Calculated properties

Within the Boltzmann equation for a metal (r2SCAN, scaled by Ziman's formula, with PBEsol's spin-orbit correction), VW7 [R-3m, #166] is found to have a phonon contribution to the resistivity at 77 K from Ziman's formula with the r2SCAN functional and any spin-orbit coupling (SOC) correction of 0.74 μΩ-cm.